Calculated properties

Crystal; Space group; Method; Unit cell volume (6 atoms) [Å³]
Hg2SnPbS2; Pm; rev-vdW-DF2; 173.2